{"formula": "YRh3Al", "sg": "Pm-3m", "xc": "LDA", "frequency of the lowest Γ-point optical mode (negative values denote imaginary frequencies) [cm⁻¹]": -110.9}